First-principles data

At the DFT-r2SCAN level, Ca2NH (Fd-3m) shows a shear elastic modulus of 44 GPa and an elastic modulus (E) of 105 GPa.

According to r2SCAN+rVV10 with HSE06 band edges, Sn (100) on top of Zn2SnO4 (001) [spinel (100)] (remark: this method failed a lab check: a barrier's change between two metals on one substrate) has an n-type Schottky barrier height of 0.08 eV and a p-type Schottky barrier height of 2.73 eV.

According to r2SCAN+rVV10, monoclinic C10H8N2O2 (Pc, No. 7) has an occupation n_2p per N atom of 3.4 and a nitrogen 2p band centre (filled states only, valence band top at zero) of -5.01 eV.

At the r2SCAN+rVV10 level, W (110) on TiAl-terminated Ti3AlC (001) shows an ideal work of separation of 4.06 J m-2, a work of adhesion (capped at twice the metal surface energy) of 4.06 J m-2, a wetting angle θ of 88 ° and a metal–substrate distance of 2.18 angstrom.

At the DFT-r2SCAN level, Sc3BiPO (P21/m) shows an electronic density of states at the Fermi level N(E_F) of 0.47 per eV per atom.

At the r2SCAN + SOC level, monoclinic Cs3TlCl6 (P21/c, No. 14) shows a valence-band spin splitting of 0.00 meV, a valence-band spin-splitting coefficient α of 0.00 eV Å, a conduction-band spin splitting Δ_c of 0.00 meV and a spin-splitting coefficient α_CB of 0.00 eV Å.

At the DFT-r2SCAN level, orthorhombic ScMgInGa (Pmmm, No. 47) shows an ε_2 at 3 eV excluding the intraband (Drude) term of 12 and an ε_2 at 5 eV excluding the intraband (Drude) term of 8.9.

At the r2SCAN+D3(BJ)-ATM level, tetragonal Ca4Bi2O (I4/mmm, No. 139) (under +1.5% shear between [100] and [001]) shows an E_strained − E_unstrained of 0.522 meV per atom and a shear stress τ of 0.428 GPa.

At the DFT-HSE06 level, triclinic C7H6N6O6 (P-1, No. 2) shows a theoretical smallest direct band-gap energy E_g,dir of 2.77 eV and a theoretical E_g^SOC of 2.71 eV.

According to DFT-r2SCAN, rhombohedral Pu6VO12 (R-3, No. 148) has a magnetic moment of 1.5 μB per atom.

According to DFT-r2SCAN, orthorhombic Sc6Rh2Ga (Immm, No. 71) has an ε_2 at 0.5 eV excluding the intraband (Drude) term of 55, an ε_2 at 0.75 eV excluding the intraband (Drude) term of 48, an ε_2 at 1 eV excluding the intraband (Drude) term of 42, an ε_2 at 1.25 eV excluding the intraband (Drude) term of 33, an ε_2 at 1.5 eV excluding the intraband (Drude) term of 27 and an ε_2 at 2 eV excluding the intraband (Drude) term of 19.

At the r2SCAN, against HSE06's band edges level, Mn on the Si site (Mn(Si)) in tetragonal ordered Cd0.5Zn0.5SiP2 (I-4, No. 82) shows a donor ionization energy ΔE_D from the conduction band edge of 1.64 eV, an energy of the defect's acceptor level (E_VBM = 0) of 0.83 eV, an ionization energy of the deepest defect level, measured from the nearer band edge of 0.83 eV, a defect luminescence band maximum of 1.18 eV and a classical energy barrier to non-radiative capture at the defect of 2.71 eV.

At the DFT-r2SCAN level, monoclinic Mg2ZnS3 (Cc, No. 9) shows an ε_s of 7.

According to r2SCAN+rVV10, monoclinic CH5N7O3 (C2/c, No. 15) has a density of states effective mass for electrons of 8.2 mₑ, a N_C (300 K) of 5.9e+20 cm^-3, an energy separation to the next conduction band of 0.00 eV, an effective mass of holes of 8.6 mₑ, a hole density-of-states effective mass of 6.8 mₑ and an effective density of states in the valence band at room temperature of 4.4e+20 cm^-3.

According to r2SCAN+rVV10, rhombohedral ordered Mg0.2Cd0.8S (R3m, No. 160) has an energy above the ground-state hull of 16 meV per atom, a cohesive energy of 3.20 eV/atom and a ρ_calc of 4.30 g cm⁻³.

At the r2SCAN+rVV10 level, monoclinic InRhI6 (C2, No. 5) shows an electron effective mass m* of 1.40 mₑ.